We ran r2SCAN meta-GGA on BaIn$_2$Ge$_2$ (Pnma) and found that its volume of the conventional unit cell is 568.6 Å³ and its number of atoms in the cell is 20.
We ran r2SCAN meta-GGA on FrK$_2$Ho(PO$_4$)$_2$ (P-3m1) and found that its volume of the conventional unit cell is 223.3 Å³, its number of formula units Z is 1 and its volume per atom is 15.95 Å³.
When HfVO$_4$ (Cmmm) is calculated with DFT (PBE), the volume of the conventional unit cell is 136.6 Å³ and the number of atoms in the cell is 12.
When Sr$_3$FeTiO$_7$ (I4mm) is calculated with r2SCAN+U, the volume of the conventional unit cell (Z = 2) is 305.0 Å³.
When In3Al4P7 (R3m) is calculated with HISS+SOC, the volume of the conventional unit cell (hexagonal axes) is 937.0 Å³ and the number of atoms in the cell is 42.
When NbCo$_2$ (Immm) is calculated with optB88-vdW, the volume of the conventional unit cell is 78.16 Å³ and the number of atoms in the cell is 6.
We ran PET-OMat-S (machine-learned potential) on fluorite-type CoSi$_2$ and found that its volume of the conventional unit cell (Z = 4) is 153.7 Å³.
We ran DFT (PBEsol) on BiAlO$_3$ (R3m) and found that its volume of the conventional unit cell (hexagonal axes, Z = 3) is 168.0 Å³.
We ran PET-MAD-S 1.6 (machine-learned potential) on Ta$_4$Nb$_3$VW$_4$Mo$_4$ (Amm2) and found that its volume of the conventional unit cell (Z = 2) is 530.9 Å³.
We ran RPBE on rock-salt SnSe (Fm-3m) and found that its volume of the conventional unit cell is 236.2 Å³ and its number of formula units Z is 4.
When ScW2B6 (P6/mmm) is calculated with LAK, the volume of the conventional unit cell (9 atoms) is 81.35 Å³ and the volume per atom is 9.039 Å³.
We ran PET-MAD-S 1.6 (machine-learned potential) on Fr2GeAs2 (Ibam) and found that its volume of the conventional unit cell (20 atoms) is 758.6 Å³.
We ran RPBE on Nb$_2$WGe$_6$ (C222) and found that its volume of the conventional unit cell (18 atoms) is 299.8 Å³.
We ran r2SCAN+rVV10 on La$_{10}$Si$_8$O$_3$ (P6/mmm) and found that its volume of the conventional unit cell (21 atoms) is 483.8 Å³ and its volume per atom is 23.04 Å³.
When Mg$_4$BC (P3m1) is calculated with DFT (PBEsol), the volume of the conventional unit cell (Z = 1) is 88.08 Å³.
We ran r2SCAN+D3(BJ) on Ba$_2$IBr$_3$ (P-4m2) and found that its volume of the conventional unit cell is 240.9 Å³, its number of formula units Z is 1 and its volume per atom is 40.14 Å³.
When hcp Co (P63/mmc) is calculated with MS2, the volume of the conventional unit cell is 21.46 Å³ and the number of atoms in the cell is 2.
We ran HSE06 hybrid DFT on YTeS (Cm) and found that its volume of the conventional unit cell (Z = 4) is 346.0 Å³ and its volume per atom is 28.84 Å³.
We ran PET-MAD-S 1.6 (machine-learned potential) on Ti (Cccm) and found that its volume of the conventional unit cell is 208.2 Å³ and its number of atoms in the cell is 12.
We ran DFT-LDA on Na2IrF6 (P-31m) and found that its volume of the conventional unit cell is 109.9 Å³ and its number of atoms in the cell is 9.
When Li$_2$GeF$_6$ (P-31m) is calculated with DFT (PBEsol), the volume of the conventional unit cell (Z = 1) is 88.45 Å³.
When HgS (I-4m2) is calculated with HSE06 hybrid DFT, the volume of the conventional unit cell (4 atoms) is 104.2 Å³.
We ran optB88-vdW on InAl$_3$P$_4$ (P-43m) and found that its volume of the conventional unit cell is 179.8 Å³ and its number of formula units Z is 1.
When SnSi3S4Te4 (P1) is calculated with r2SCAN+D3(BJ), the volume of the conventional unit cell is 364.0 Å³, the number of formula units Z is 1 and the volume per atom is 30.34 Å³.
We ran DFT (PBE) on Co$_3$ZnSi$_5$ (P3m1) and found that its volume of the conventional unit cell (Z = 1) is 119.8 Å³.
We ran r2SCAN meta-GGA on garnet-type Na$_3$Li$_3$Sc$_2$F$_{12}$ and found that its volume of the conventional unit cell (160 atoms) is 1946 Å³.
When La5Nb2O12 (C2/m) is calculated with DFT (PBEsol), the volume of the conventional unit cell is 579.0 Å³, the number of formula units Z is 2 and the volume per atom is 15.24 Å³.
We ran r2SCAN meta-GGA on HgZn$_2$Se$_3$ (Imm2) and found that its volume of the conventional unit cell (Z = 2) is 297.0 Å³.
When Mg$_2$SnO$_4$ (C2/m) is calculated with WC, the volume of the conventional unit cell is 178.8 Å³ and the number of formula units Z is 2.
We ran r2SCAN+D4 on La$_4$Ir$_2$Br (R-3m) and found that its volume of the conventional unit cell (hexagonal axes, 21 atoms) is 668.9 Å³ and its volume per atom is 31.85 Å³.
When MgSnO$_2$ (P4mm) is calculated with DFT-LDA, the volume of the conventional unit cell is 182.5 Å³, the number of formula units Z is 3 and the volume per atom is 15.21 Å³.
We ran DFT (PBE) on HfZrN$_2$ (C2/m) and found that its volume of the conventional unit cell is 95.25 Å³, its number of atoms in the cell is 8 and its volume per atom is 11.91 Å³.